Computed values

| Crystal | Symmetry | Case | Method | Remark | Result |
|---|---|---|---|---|---|
| PdCu2Zn5 | I4/mmm | - | DFT (r2SCAN) | - | mean Pd Bader volume 17.6 Å3; mean Cu Bader volume 12.7 Å3; mean Zn Bader volume 12.5 Å3 |
| tetragonal Fe-Co compound Fe2Co | I4/mmm, No. 139 | H(i) defect | DFT (r2SCAN) | - | net spin moment change of the simulation cell after inserting one hydrogen atom 0.16 μB; net moment loss −ΔM on addition of one H atom -0.16 μB |
| rhombohedral barium rhodium silicide BaRh12Si6 | R-3m, No. 166 | - | DFT (r2SCAN) | - | Ba 5p orbital occupancy per atom 6.0; band center ε_5p − E_F of occupied Ba states -13.14 eV; Rh 4d orbital occupancy per atom 8.4; band center ε_4d − E_F of occupied Rh states -2.80 eV; Si 3p orbital occupancy per atom 2.6; band center ε_3p − E_F of occupied Si states -4.39 eV |
| orthorhombic Sr-Rh-Sn compound SrRhSn4 | Cmcm, No. 63 | - | DFT (r2SCAN) | - | 44 component of the elastic stiffness tensor in Voigt notation 13.5 GPa; 55 component of the elastic stiffness tensor in Voigt notation 39.3 GPa; 66 component of the elastic stiffness tensor in Voigt notation 18.4 GPa |
| monoclinic Ag-Zn-Ga compound AgZn4Ga | C2/m, No. 12 | - | DFT (r2SCAN) | - | absorption cross section per particle volume (C_abs/V) for a small sphere immersed in water, 400 to 700 nm 8.1 μm²/μm³; absorption cross section per particle volume (C_abs/V) for a small sphere immersed in water, 700 to 1350 nm 2.3 μm²/μm³ |
| orthorhombic Sb2TeSe2 | Pnma, No. 62 | - | r²SCAN+rVV10 | - | effective mass of holes in the b direction 0.077 m_0; hole effective mass along c 0.31 m_0; m_h* (∥ a) 0.32 m_0 |
| BaAl2Sb2O7 | R32 | - | G0W0@r²SCAN | - | theoretical fundamental band gap from G₀W₀ 5.62 eV |
| orthorhombic magnesium platinum silicide MgPtSi(1 0 0) slab | Pnma, No. 62 | terminated by Mg over Pt | DFT (r2SCAN) | - | workfunction 3.34 eV |
| orthorhombic Zr-Cu-Zn compound Zr3Cu3Zn8 | Immm, No. 71 | - | DFT (r2SCAN) | - | unscreened Drude plasma frequency ħω_p 3.47 eV; smallest principal Drude plasma energy ħω_p 3.03 eV; ħω of the lowest plasmon 14.09 eV; plasmonic figure of merit −ε′/ε″ at 633 nm 0.21; solar absorptivity of the opaque material 41 %; visible light transmission (VLT) through a 10 nm film 29 % |
| monoclinic Y3ONSe2 | C2/m, No. 12 | - | DFT (r2SCAN) | - | m_e* along b 0.43 m_0; electron effective mass m_e* at 10° from c 3.1 m_0; m_n* at 10° to the bc-plane normal 6.0 m_0 |
| rhombohedral Cr-Ru-Ga-Al compound CrRu4Ga2Al | R-3m, No. 166 | - | DFT (r2SCAN) | the magnetic order is undecided | magnetic moment per atom 0.00 μB/atom |
| CeY2S3 | Immm | - | DFT (r2SCAN) | - | average volume per atom 22.1 Å³/atom |
| URhIn5 | P4/mmm | - | DFT (r2SCAN) | - | G 46.3 GPa; modulus of elasticity 117 GPa; Poisson's ratio 0.27; crystal density 9.39 g cm⁻³; inverse volume compressibility 83.1 GPa; A_U 0.03 |
| orthorhombic Sr-Rh compound Sr3Rh2 | Cmmm, No. 65 | - | DFT (r2SCAN) | - | plasma frequency ω_p 2.61 eV; root-mean-square Fermi velocity 3.69 ×10⁵ m/s; interconnect figure of merit ρλ 28.7 ×10⁻¹⁶ Ω m²; ħω_p,min 2.36 eV; maximum Drude plasma frequency 3.02 eV; ρλ product along the best axis 20.6 ×10⁻¹⁶ Ω m² |
| Nb2Se9 (001)/titanium cobalt antimonide (100) | - | - | r²SCAN+rVV10 with HSE06 band edges | - | hole barrier from Nb2Se9 into TiCoSb -0.22 eV; electron barrier from TiCoSb into Nb2Se9 -0.13 eV |
| tetragonal strontium bismuth arsenide Sr8Bi5As | I-4, No. 82 | - | DFT-PBEsol | - | G 15 GPa; modulus of elasticity 39 GPa |
| Cu3Mo2O10 | P21/c | - | DFT (r2SCAN) | - | E_hull 65 meV per atom; cohesive energy E_c 4.78 eV atom⁻¹; crystal density 4.36 g cm⁻³ |
| orthorhombic Mg-Co-Sn compound MgCoSn | Pnma, No. 62 | - | DFT (r2SCAN) | - | ⟨q_Bader⟩(Mg) 1.55 e; ⟨q_Bader⟩(Co) -0.87 e; ⟨q_Bader⟩(Sn) -0.68 e |
| tetragonal Ir-Rh-Co-Ni compound Ir2RhCo4Ni | P4/mmm, No. 123 | - | vdW-DF-C09 | doubtful: it includes the strain energy of another functional's geometry | E_form 0.05 eV atom⁻¹ |
| SrSn2Se4 | Pnma | - | r²SCAN+rVV10 | - | EFG V_zz (Sr) 1.91 ×10²¹ V/m²; electric field gradient asymmetry η at the strontium nucleus 0.57; abs(C_Q) for Sr 14.1 MHz; max. NQR freq. (Sr) 2.29 MHz |
| alpha-cesium molybdate | Pnma, No. 62 | neutral v(O) defect, O-rich | DFT (r2SCAN) | - | formation energy 4.92 eV |
| triclinic SrSc2Se4O12 | P-1, No. 2 | La(Sr) defect, under the most favorable growth conditions for the defect | r²SCAN with HSE06 band edges | - | formation energy in the +1 charge state with the Fermi level at the valence band maximum -1.81 eV; formation energy in the 0 charge state with the Fermi level at the valence band maximum 1.95 eV; formation energy in the -1 charge state with the Fermi level at the valence band maximum 4.83 eV; formation energy in the -2 charge state with the Fermi level at the valence band maximum 8.88 eV; formation energy in the -3 charge state with the Fermi level at the valence band maximum 12.65 eV |
| orthorhombic Ca-Ni-Ga compound CaNi4Ga | Cmmm, No. 65 | - | DFT (r2SCAN) | - | absorption cross section per particle volume (C_abs/V) for a small sphere immersed in water, 400 to 700 nm 20 μm²/μm³; absorption cross section per particle volume (C_abs/V) for a small sphere immersed in water, 700 to 1350 nm 5.0 μm²/μm³ |
| monoclinic Ba-Sr-Ca compound Ba3Sr2Ca8 | C2/m, No. 12 | - | DFT (r2SCAN) | - | E_hull 92 meV per atom; cohesive energy E_c 1.94 eV atom⁻¹; crystal density 2.26 g cm⁻³ |